Computed values

## VWO4 (Pna21)
r2SCAN+U results
computed bandgap energy: 0.29 eV

## CaMgCd2O4 (Cmmm)
DFT-LDA results
remark: doubtful
directionally averaged hole effective mass (harmonic mean): 0.689 mₑ

## ErCo2B2 (I4/mmm), partner: Cu(001)
r2SCAN+rVV10 results
interfacial adhesion work W_adh with Cu(001) at the r²SCAN+rVV10 level: 3.71 J m⁻²
Wad/W_coh with Cu(001) (r²SCAN+rVV10): 0.91

## BaSr2MnSe4 (Cmcm)
r2SCAN meta-GGA results
average manganese spin moment with its induced spin polarisation included: 4.94 μB

## Y3ZnAl3Ge2 (P-62m)
r2SCAN meta-GGA results
Y 4d PDOS at EF (states/eV/Y atom): 0.59
Zn 3d PDOS at EF (states/eV/Zn atom): 0.020
Al 3p PDOS at EF (states/eV/Al atom): 0.18
Ge 4s PDOS at EF (states/eV/Ge atom): 0.008
Ge 4p PDOS at EF (states/eV/Ge atom): 0.22

## zeta′-Au5Sn
HISS results
N(E) within ~0.4 eV of EF: 0.227 states/eV per atom

## Sr2BiSbO6 (R-3)
HSE06 hybrid DFT results
volume: 14.7 Å³/atom

## HfNi4Li (F-43m)
r2SCAN+rVV10 results
formation energy per atom: -0.31 eV atom⁻¹

## rhombohedral SnSb2Te4(0001) covered by cubic SrTiO3(110)
r2SCAN+rVV10 with HSE06 band edges results
valence band discontinuity ΔEv (positive if higher in SrTiO3): -2.69 eV
conduction band discontinuity ΔEc (positive if higher in SrTiO3): 0.428 eV

## Rb2KInCl4 (P2/m)
r2SCAN+rVV10 results
effective mass of holes at 3° to the c-axis: 3.5 mₑ
b-axis hole mass mh,b: 3.8 mₑ
valence-band hole effective mass at an angle of 3° to the reciprocal axis a*: 7.4 mₑ

## GdCuS2 (P21/c)
r2SCAN meta-GGA results
mean Bader charge on gadolinium atoms: 1.91 e
mean Bader charge on copper atoms: 0.45 e
mean Bader charge on sulfur atoms: -1.18 e

## Tl2ReBr4Cl2 (C2/m)
r2SCAN+rVV10 results
band center ε_4p − E_VBM of occupied Br states: -2.42 eV
Cl 3p PDOS per atom integrated over occupied states: 5.4
band center ε_3p − E_VBM of occupied Cl states: -2.90 eV

## beta-tellurium dioxide (Pbca), oxygen vacancy defect, multiplicity 8, Wyckoff letter c, fractional position 0.21, 0.08, 0.67
HSE06 hybrid DFT results
remark: further charges may be stable
transition level (2+/0) above Ev: 1.68 eV
transition level (2+/0) below Ec: 1.62 eV

## cubic LiZn(110) on TiO2(101) (I41/amd)
r2SCAN+rVV10 results
remark: this method failed a lab check: work of separation
work of separation per unit area: 1.41 J m⁻²

## Ni7Cu5(0 1 1) surface (Pmm2)
r2SCAN meta-GGA results
surface energy σ: 2.02 J m⁻²

## PbMn2SeTe2 (P3m1)
r2SCAN meta-GGA results
remark: not the ground state
net spin moment: 1.67 Bohr magnetons per atom

## manganese tetraboride (MnB4) (Pnnm), neutral boron vacancy defect, Wyckoff position 4g (0.23, 0.68, 0), B-rich limit
r2SCAN meta-GGA results
ΔEf without atomic relaxation: 1.75 eV
change in net magnetisation: 0.3 μB

## SrScIrO6 (P312)
r2SCAN meta-GGA results
magnetic moment on the iridium atom: 0.79 μB
magnetic moment on the oxygen atom: 0.11 μB

## Cs2RbBiF6 (Fm-3m)
r2SCAN meta-GGA results
bulk-to-shear modulus ratio: 4.25
longitudinal wave velocity: 2.82 km/s
transverse sound velocity: 1.19 km/s
mean sound speed: 1.35 km/s
characteristic Debye temperature Θ: 140 K
κL,min: 0.35 W/(m K)

## Sn(SeO3)2 (P21/c), holes
HSE06+SOC results
thermopower at 600 K for a doping level of 1e+18 cm⁻³: 717 μV K⁻¹
thermopower at 600 K for a doping level of 1e+19 cm⁻³: 519 μV K⁻¹
thermopower at 600 K for a doping level of 1e+20 cm⁻³: 321 μV K⁻¹
thermopower at 600 K for a doping level of 1e+21 cm⁻³: 134 μV K⁻¹

## Ca2Co2Ge2C (C2/m)
r2SCAN meta-GGA results
K0: 81 GPa

## NiTiTaO6 (P42nm)
r2SCAN+U results
volume: 10.6 Å³/atom

## CaNi4C (P6/mmm)
r2SCAN meta-GGA results
computed bandgap energy: 0.00 eV

## barylite-1O (BaBe2Si2O7), barium vacancy defect
DD-RSH-CAM results
remark: further charges may be stable
transition level (1+/1-) above Ev: 2.40 eV
transition level (1+/1-) below Ec: 7.47 eV
double acceptor level (1-/2-) above Ev: 3.02 eV
double acceptor level (1-/2-) below Ec: 6.85 eV

## Ca4MgAg (P4/mmm)
r2SCAN meta-GGA results
volume-specific absorption cross-section σ_abs/V of a small sphere in H₂O (400–700 nm): 57 μm²/μm³
volume-specific absorption cross-section σ_abs/V of a small sphere in H₂O (700–1350 nm): 4.7 μm²/μm³

## BaMg2IrGe (P4/mmm)
r2SCAN meta-GGA results
reflectance at 450 nm: 42 %
reflectance at 550 nm: 42 %
reflectance at 633 nm: 41 %
reflectance at 650 nm: 41 %

## Pd8Bi4S (Pmm2)
r2SCAN meta-GGA results
optical dielectric constant (real part, 633 nm): -6.2
ε2 at 633 nm: 21

## Ni(IO3)2·2H2O (Pbca)
r2SCAN+rVV10 results
C44: 24.4 GPa
C55: 16.1 GPa
C66: 19.6 GPa

## tungsten dinitride (WN2) (Fd-3m)
r2SCAN meta-GGA results
computed min. direct gap: 0.943 eV

## indium(III) bromide (InBr3) (C2/m), freestanding sheet, 3 layers thick
PET-OMat-S+D3(BJ) (machine-learned potential) results
cleavage energy: 0.19 J m⁻²

## Zr3TiVN5(0 1 0) surface (Imm2), 8.9 Å thick
MACE-MPA-0 (machine-learned potential) results
remark: not the ground state
surface energy σ: 1.31 J m⁻²

## cubic BeSe(110) covered by tetragonal CuGaS2(110)
r2SCAN+rVV10 results
remark: this method missed its lab check
conduction band discontinuity ΔEc (positive if higher in CuGaS2): -0.90 eV